First-principles data

formula & symmetry & case & method & remark & energy of formation [eV] \\
\hline
GaMnCu2Se4 & #121 & Cu_{Mn}× defect, 32-site supercell, all Δμ = 0 relative to the elemental phases & DFT-PBEsol & - & 0.5 \\
FeVMg6O8 & #123 & neutral vanadium antisite on the magnesium site (site 3 of 3), 32-site supercell, all Δμ = 0 relative to the elemental phases & DFT (LDA) & doubtful: it includes the strain energy of another functional's geometry & 2.6 \\
ZnMgTeSe & #160 & V_{Mg}× defect, Mg-rich limit & r2SCAN+rVV10 & - & 4.5 \\
lanthanum stannate pyrochlore & - & V_{O}× defect, 48f position, fractional coordinates 0.42, 0.12, 0.12, oxygen-rich environment & DFT-r2SCAN & - & 4.8 \\
Nb3Ti5C4 & #8 & V_{Nb}× defect (site 2 of 2), 24-site supercell, all Δμ = 0 relative to the elemental phases & DFT (LDA) & doubtful: it includes the strain energy of another functional's geometry & 4.4 \\
SnY2CaN & #123 & B_{i}× defect, 30-site supercell, all Δμ = 0 relative to the elemental phases & DFT-HSE06 & doubtful: it includes the strain energy of another functional's geometry & 1.1 \\
ordered Hf0.25Zr0.75O2 & #121 & V_{O}× defect, under O-rich conditions, 8i site with fractional coordinates 0.25, 0.25, 0.85 & DFT-r2SCAN & - & 6.2 \\
Pd9CrTa2 & #123 & V_{Pd}× defect (site 2 of 4), 24-site supercell, all Δμ = 0 relative to the elemental phases & DFT-PBEsol & - & 2.5 \\
ordered Ge0.1875Si0.8125 & #1 & V_{Si}× defect (site 2 of 7), Si-rich environment, 32 atoms per supercell & DFT-HSE06 & doubtful: it includes the strain energy of another functional's geometry & 4.0 \\
Al2Nb2Ti3C3 & #166 & Nb_{Al}× defect, 40-site supercell, all Δμ = 0 relative to the elemental phases & DFT-r2SCAN & - & 1.6 \\
Mg2GaGe & P21/m & neutral Ga interstitial, 32-atom cell, from the pure elements & DFT-r2SCAN & - & 1.4 \\
AlMnF5 & #63 & V_{F}× defect, 8f position, fractional coordinates 0, 0.17, 0.12, fluorine-rich environment & r2SCAN+U & - & 6.7 \\
La7RuPt4 & Cm & neutral La vacancy (site 1 of 7), 36-atom cell, from the pure elements & DFT-HSE06 & doubtful: it includes the strain energy of another functional's geometry & 2.4 \\
InSb4Te7 & #164 & In_{Sb}× defect (site 1 of 2), 36-site supercell, all Δμ = 0 relative to the elemental phases & r2SCAN+D3(BJ) & - & -0.8 \\
ordered Sn0.25Ge0.6875Si0.0625 & #156 & Ge_{Sn}× defect (site 1 of 4), 48-site supercell, all Δμ = 0 relative to the elemental phases & DFT-PBEsol & - & -0.2 \\
ZrNi6Ge6 & P-31m & neutral Zr-on-Ge antisite (site 1 of 3), 39-atom cell, from the pure elements & PET-OMat-S (machine-learned potential) & - & 0.6 \\